DFT results

[MS-PBEl] AgAuCu4I4Br4 [Imm2]: electronic density of states near the Fermi level (within about 0.4 eV) = 0.804 states/eV per atom
[DFT (r2SCAN)] Ba₃In₃Al₂ [Cmcm]: V_zz(Al) = -0.20 ×10²¹ V/m², Al-site field-gradient asymmetry parameter = 0.50, magnitude of the Al quadrupole coupling constant = 0.726 MHz, highest pure quadrupole resonance frequency of aluminum = 0.209 MHz